Computed values

1. c-BN, point defect B_{N}: DFT-HSE06 emission width at 300 K (electron capture at charge 0) 0.85 eV
2. Bi₁₀Mo₃O₂₄ (space group C2, no. 5), point defect N_{O}, Wyckoff site 4c, atomic coordinates 0.18, 0.14, 0.84: r2SCAN with HSE06 band edges (remark: further charges may be stable) emission width at 300 K (electron capture at charge 0) 0.50 eV
3. SiB₃ (space group Imma, no. 74), point defect In_{Si}, Wyckoff position 8h (0, 0.15, 0.0): r2SCAN with HSE06 band edges emission width at 300 K (hole capture at charge -1) 0.31 eV
4. InAl₃Sb₄ (space group P-43m, no. 215), point defect O_{Sb}: r2SCAN+rVV10 with HSE06 band edges emission width at 300 K (electron capture at charge +1) 0.35 eV
5. Rb₂Pt₃S₄ (space group Fmmm, no. 69), point defect Cr_{Pt}, Wyckoff position 8e at (0.25, 0.25, 0): r2SCAN+rVV10 with HSE06 band edges (remark: further charges may be stable) emission width at 300 K (electron capture at charge +1) 0.29 eV
6. 3R-YCuO₂, point defect C_{O}: r2SCAN with HSE06 band edges emission width at 300 K (hole capture at charge -1) 0.43 eV
7. Cu₂HgO₄ (space group I4₁/a, no. 88), point defect Cr_{Cu}: r2SCAN with HSE06 band edges (remark: further charges may be stable) emission width at 300 K (electron capture at charge +2) 0.25 eV
8. anti-K2NiF4-type Ca₄Sb₂O, point defect Fe_{Ca}, Wyckoff site 4c, atomic coordinates 0, 0.5, 0: r2SCAN+rVV10 with HSE06 band edges emission width at 300 K (hole capture at charge -1) 0.37 eV
9. monoclinic HfO2 (space group P21/c), interstitial Ti: r2SCAN with HSE06 band edges emission width at 300 K (hole capture at charge +2) 0.59 eV
10. Li4P2S6 (space group P-3m1), As on S's site, site 6i at 0.23 0.77 0.24: r2SCAN with HSE06 band edges emission width at 300 K (electron capture at charge 0) 0.46 eV
11. DyBi₂O₄I (space group P4/mmm, no. 123), point defect Bi_{Dy}: r2SCAN with HSE06 band edges (remark: further charges may be stable) emission width at 300 K (electron capture at charge +1) 0.51 eV
12. A-type La₂O₃, point defect Ag_{La}: r2SCAN with HSE06 band edges (remark: further charges may be stable) emission width at 300 K (electron capture at charge 0) 0.72 eV
13. M'-LuTaO4 (space group P2/c), Mg on Lu's site: r2SCAN with HSE06 band edges (remark: further charges may be stable) emission width at 300 K (electron capture at charge 0) 0.75 eV
14. BaTi₅O₁₁ (space group P2₁/c, no. 14), point defect Baᵢ: r2SCAN with HSE06 band edges emission width at 300 K (hole capture at charge +1) 0.60 eV
15. NaBS₂ (space group R-3c, no. 167), point defect P_{S}, Wyckoff position 18e at (0.88, 0, 0.25): r2SCAN with HSE06 band edges emission width at 300 K (electron capture at charge 0) 0.47 eV
16. GaAlP2 (space group I-42d), Ga vacancy: r2SCAN with HSE06 band edges (remark: further charges may be stable) emission width at 300 K (hole capture at charge 0) 0.36 eV
17. K₃Na₂SnP₃ (space group Cmce, no. 64), point defect V_{K}, 16g site at (0.17, 0.23, 0.82): r2SCAN+rVV10 with HSE06 band edges (remark: further charges may be stable) emission width at 300 K (electron capture at charge 0) 0.32 eV
18. hexagonal Ga2S3 (space group P61), N on S's site, site 6a at 0.0 0.35 0.87: r2SCAN with HSE06 band edges (remark: further charges may be stable) emission width at 300 K (electron capture at charge 0) 0.43 eV
19. brannerite-type ZnV₂O₆, point defect Vac_{V}: r2SCAN with HSE06 band edges (remark: further charges may be stable) emission width at 300 K (hole capture at charge -5) 0.40 eV
20. K2UO4 (space group I4/mmm), Cl on O's site, site 4e at 0 0 0.15: r2SCAN with HSE06 band edges (remark: further charges may be stable) emission width at 300 K (hole capture at charge 0) 0.65 eV